DFT results

Hf3Co8Ga (space group R3m); r2SCAN+DMFT at 600 K with a fixed double counting, paramagnetic, with an assumed rate for phonons (remark: with mostly assumed scattering); resistivity at 600 K by DMFT: 94 μΩ cm; Seebeck coefficient at 600 K by DMFT: -12 μV/K
CaIrZnIn (space group Cmc21, no. 36); r2SCAN meta-GGA; unscreened plasma energy of free electrons: 4.23 eV; least unscreened plasma energy over polarisations: 2.05 eV; lowest plasmon: 12.64 eV; plasmonic quality −ε1/ε2 at 633 nm: 0.56; sunlight absorbed by an opaque piece: 38 %; daylight through a 10 nm film: 30 %
paraelectric SbSI; BLYP (remark: it relaxed far from the starting structure; of the electrons alone, at long wavelengths); refractive index: 2.10; birefringence: 1.18 [expt.: SbSI (phase not stated): refractive index = 2.7 (least principal value)]
Sr3LaCo2Ta2O12 (space group P1, no. 1); r2SCAN+U; magnetic moment: 0.00 μB/atom
CoSc7Cl12 (space group R-3); r2SCAN shifted to the HSE06 gap; refractive index at long wavelengths: 2.75; electronic permittivity: 7.54; refractive index at 589 nm: 1.98; birefringence at long wavelengths: 0.701; birefringence at 589 nm: 0.116; onset of direct absorption at 1 per μm: 0.68 eV
ZrMnGa (space group Imma, no. 74); r2SCAN meta-GGA; site moments (Zr): -0.64 μB; site moments (Mn): 3.47 μB; site moments (Ga): -0.04 μB
Ca2(O2)F2 (space group C2/m); r2SCAN meta-GGA; electronic permittivity: 2.58; ionic permittivity: 5.12; refractive index: 1.60; birefringence: 0.080; reflectance below the gap: 0.054; electronic polarisability: 6.44 Å³ per formula unit
Na3Sr2OsO6 (space group C2/m); r2SCAN shifted to the HSE06 gap; refractive index at 589 nm (at 5° from c): 1.96; refractive index at 589 nm (nearly perpendicular to the bc plane): 1.99; refractive index at 589 nm (along b): 2.00